Simulation summary

Calculations on barium terbium silver sulfide (BaTbAgS3) (No. 12) with HSE06 with spin-orbit coupling where it matters, averaged at 300 K, over all directions (remark: without spin-orbit coupling) yield a mean hole mass in HSE06 of 0.72 mₑ.
With a dielectric-dependent hybrid with spin–orbit coupling, we obtain for NaSbO3/PbTi0.75Ge0.25O3 on NdGaO3(001) a hole barrier from the first layer into the second of -2.06 eV, a calculated first layer's gap of 3.60 eV and a calculated second layer's gap of 2.47 eV.
Calculations on magnesium hexafluorostannate (MgSnF6) (No. 148) (at 300 kelvin) with DFT (r2SCAN) yield a frequency below which heat is carried (50%) of 68 cm-1 and a frequency below which heat is carried (90%) of 189 cm-1.
With DFT (PBEsol), we obtain for barium strontium indium oxide (BaSr2InO) (No. 123) a resistivity times mean free path, ρλ (in the basal plane) of 19.09 10⁻¹⁶ Ω m², a resistivity times mean free path, ρλ (along c) of 29.00 10⁻¹⁶ Ω m², a Poisson's ratio (Hill average) of 0.256, a longitudinal speed of sound in a polycrystal of 3.724 km/s, a transverse speed of sound in a polycrystal of 2.134 km/s and an elastic Debye temperature of 230.6 K.
Calculations on strontium zinc lead telluride (Sr2ZnPbTe4) (No. 10) with GW (G0W0@PBEsol) yield a calculated smallest direct gap of 1.297 eV.
Calculations on SrNiAl9 (P63/mmc) with DFT (r2SCAN) yield a wavelength (dip in reflectance) of 700 nm and a reflectance (dip in reflectance) of 66 %.
With DFT (r2SCAN), we obtain for Ca2Cu4Ga5 intermetallic (No. 71) a field gradient Vzz (Ca) of 1.87 ×10²¹ V/m², a field gradient's asymmetry (Ca) of 0.23, a quadrupole coupling size (Ca) of 1.85 MHz, a highest NQR line (Ca) of 0.394 MHz, a field gradient Vzz (Cu) of -1.97 ×10²¹ V/m² and a field gradient's asymmetry (Cu) of 0.48.
Calculations on Nb6Mo2Ga intermetallic (No. 164) with DFT (r2SCAN) (remark: metallic, and in good metals electrons carry most of the heat) yield a bulk over shear modulus of 3.09, a longitudinal sound speed of 5.60 km/s, a transverse sound speed of 2.66 km/s, a mean sound speed of 3.00 km/s, a Debye temperature of 346 K and a minimum lattice thermal conductivity of 0.92 W/(m K).